Calculated properties

DD-RSH-CAM predicts that an In_Zn center in cubic spinel ZnIn2S4 (remark: further charges may be stable) has a (+1/-1) level relative to the valence band maximum of 2.69 eV and a (+1/-1) level's depth below the conduction band minimum of 0.08 eV.
r2SCAN with HSE06 band edges gives F vacancy in BaZnGaF7 in P21/c (site 4e at 0.02 0.52 0.73) (remark: further charges may be stable) a (+1/-1) level relative to the valence band maximum of 5.33 eV and a (+1/-1) level's depth below the conduction band minimum of 2.08 eV.
HSE06 hybrid DFT predicts that a Sr_i center in Sr2TeF2 in I4/mmm (remark: further charges may be stable) has a (+2/+1) level relative to the valence band maximum of 1.97 eV, a (+2/+1) level's depth below the conduction band minimum of 1.15 eV, a (+1/0) level relative to the valence band maximum of 3.07 eV and a (+1/0) level's depth below the conduction band minimum of 0.06 eV.
DD-RSH-CAM predicts that a V_F center in BaSnF6 in R-3 has a (+1/0) level relative to the valence band maximum of 8.23 eV, a (+1/0) level's depth below the conduction band minimum of 3.56 eV, a (0/-1) level relative to the valence band maximum of 8.57 eV and a (0/-1) level's depth below the conduction band minimum of 3.22 eV.
r2SCAN with HSE06 band edges gives Dy replacing Ge in chalcopyrite BeGeN2 (remark: further charges may be stable; 4f levels left out) a (0/-1) level relative to the valence band maximum of 1.13 eV and a (0/-1) level's depth below the conduction band minimum of 3.33 eV.
r2SCAN with HSE06 band edges predicts that a Si_B center in Cu2AlBS4 in I-4 has a (+1/-1) level relative to the valence band maximum of 2.40 eV and a (+1/-1) level's depth below the conduction band minimum of 0.61 eV.
HSE06 hybrid DFT gives a Sr_Ag center in Ag2CdSnSe3S in Cm a (+1/0) level relative to the valence band maximum of 0.81 eV and a (+1/0) level's depth below the conduction band minimum of 0.01 eV.
r2SCAN meta-GGA predicts that an Au_Si-Ga_Si pair in diamond cubic Si in Fd-3m has a (+1/0) level relative to the valence band maximum of 0.10 eV, a (0/-1) level relative to the valence band maximum of 0.50 eV and a (-1/-2) level relative to the valence band maximum of 0.90 eV.
r2SCAN with HSE06 band edges gives a Vac_N center in Sr2VN3 in C2/c (Wyck. 8f, x/a = 0.22, y/b = 0.34, z/c = 0.37) (remark: further charges may be stable) a (+3/+1) level relative to the valence band maximum of 0.88 eV and a (+3/+1) level's depth below the conduction band minimum of 1.65 eV.
DD-RSH-CAM predicts that O vacancy in Li4SeO5 in C2/c (site 8f at 0.18 0.33 0.66) (remark: further charges may be stable) has a (+2/0) level relative to the valence band maximum of 4.52 eV and a (+2/0) level's depth below the conduction band minimum of 2.97 eV.
HSE06 hybrid DFT gives a C_As center in CaAl2Si2-type BaCd2As2 in P-3m1 a (0/-1) level relative to the valence band maximum of 0.01 eV and a (0/-1) level's depth below the conduction band minimum of 0.97 eV.
r2SCAN with HSE06 band edges predicts that a V_In center in wolframite InTaO4 in P2/c (remark: further charges may be stable) has a (+2/+1) level relative to the valence band maximum of 1.28 eV, a (+2/+1) level's depth below the conduction band minimum of 4.02 eV, a (+1/-3) level relative to the valence band maximum of 1.54 eV and a (+1/-3) level's depth below the conduction band minimum of 3.76 eV.